| Compound | Theory | Conduction band offset E_c(top layer) − E_c(bottom layer) [eV] |
|---|---|---|
| MoS2/MoSe2 vdW heterojunction | r²SCAN+rVV10 with HSE06 band edges | -0.346 |
| MoS2 on BiClTe | r²SCAN+rVV10 with HSE06 band edges | 0.293 |
| MoSeTe on Mo0.75W0.25S2 | r²SCAN+rVV10 with HSE06 band edges | 0.626 |
| MoTe2/PtSSe vdW heterojunction | r²SCAN+rVV10 with HSE06 band edges | 0.117 |